We ran DFT-r2SCAN on monoclinic NiSbS (P21/c) and found that its energy above hull (E_hull) is 20 meV/atom, its cohesion energy is 3.71 eV atom⁻¹, its N(E_F) is 0.41 per eV per atom, its band value of the electronic specific heat coefficient is 2.88 mJ/(mol K²), its calculated density is 6.51 g/cm3 and its formation energy with SOC is -0.329 eV atom⁻¹. Experiment gives NiSbS (ullmannite, P213) a density of 6.7 g/cm³.